r2SCAN+D4 predicts that a sheet of Sb2SeS2 (remark: doubtful: it includes the strain energy of another functional's geometry) has a ΔE_mix vs. isostructural 2D Sb2S3 and 2D Sb2Se3 of 4.443 meV atom⁻¹.